DFT results

HfZr₂C₂ (R3̄m, No. 166), with the lattice vectors of HfTi₂C₂; HSE06; computed electronic band gap: 0.00 eV
chalcopyrite AgGaS2 (I-42d), +1.2% uniaxial strain along [110]; HSE06; computed electronic band gap: 2.23 eV [measured: unstrained AgGaS2 (I-42d): band gap 2.6 eV]
CrRh₂S₄ (Fd3̄m, No. 227); PBEsol+DMFT; computed electronic band gap: 0.00 eV
HfPtAg (P4/nmm, No. 129); r2SCAN; computed electronic band gap: 0.00 eV
2H-WS₂ (P6₃/mmc, No. 194), uniaxially strained by +1% along [11̄00]; HSE06+D3(BJ); computed electronic band gap: 1.55 eV [measured: unstrained WS2 (2H, P63/mmc): band gap 1.4 eV (bulk, indirect)]
SrO2 (I4/mmm), at 3 GPa; LDA; computed electronic band gap: 2.65 eV
BaRhSO₆ (P312, No. 149), shear strain of +0.75% between the [0001] and [112̄0] directions; N12 (remark: doubtful: the cells may differ in a second way, such as a distortion that only some of them made, so their differences needn't come from the stated change); computed electronic band gap: 0.00 eV
C₁₆H₂₀N₁₀O₄S₂Zn (P1̄, No. 2); r2SCAN+rVV10; computed electronic band gap: 2.88 eV
BaGaGeF (P4/nmm, No. 129); HSE06; computed electronic band gap: 0.00 eV
Ba₄AsBiO (I4mm, No. 107), with the lattice vectors of Ba₄SbBiO; r2SCAN0; computed electronic band gap: 2.11 eV
Ti₅TaRh₄ (P4/mmm, No. 123); r2SCAN; computed electronic band gap: 0.00 eV
YHf₂ (R3̄m, No. 166); rSCAN; computed electronic band gap: 0.00 eV